Calculated properties

At the DFT (r2SCAN) level, a neutral Pd vacancy in PdAl2 (space group Im-3m) shows a change of the net moment by a vacancy of 0.00 μB.

At the r²SCAN+U level, LiTl2MoF6 (space group Fm-3m, cubic) shows a gap slope with pressure of 35.6 meV/GPa, a calculated gap slope with log volume of -1.85 eV, a calculated least direct gap slope with log volume of -1.85 eV, a log moment slope with log volume of 0.01 and a hydrostatic bulk modulus of 52.1 GPa.

According to DFT (r2SCAN), TiAl2 (space group I4_1/amd, tetragonal) has a bulk modulus of 118 GPa.

According to DFT (r2SCAN), Ra2MgRuO6 (space group Fm-3m, cubic) has a permittivity at 633 nm (ε1) of 7.2 and a permittivity at 633 nm (ε2) of 6.0.